Q: What does r2SCAN+U give for KHg2CoO4 [I222, #23]?
A: The electron band mass is 0.80 m₀.

Task: estimate the r2SCAN+rVV10 result for PtTiS4 [P2/m].
Answer: electron band mass 0.80 m₀

Q: What does r²SCAN give for CsCN3O6 [P21/c]?
A: The electron band mass is 17.00 m₀.

Task: estimate the r2SCAN+rVV10 result for Fr2CuBrCl6 [I4/mmm].
Answer: electron band mass 0.46 m₀